Simulation summary

Cl6NRe3 (P-1) by r2SCAN+rVV10 -> unit-cell volume 475.8 Å³, number of formula units Z 2
AgBiCa (Cmc21) by DFT (PBEsol) -> unit-cell volume 307.6 Å³, number of atoms in the cell 12, volume per atom 25.64 Å³